[GGA-PBE] Ag2Se (silver selenide) (Im-3m): unit cell volume = 2728 Å³, number of formula units Z = 12
[PET-OMat-S (machine-learned potential)] Sc3GaN4 (Cm): unit cell volume = 210.6 Å³, number of formula units Z = 2, volume per atom = 13.16 Å³
[r2SCAN+U] Pb2MnWO6 (lead manganese tungstate) (Pnma): conventional cell volume (Z = 4) = 551.6 Å³
[r²SCAN] Y6Se3S2 (R-3m): cell volume (hexagonal axes) = 796.6 Å³, number of atoms in the cell = 33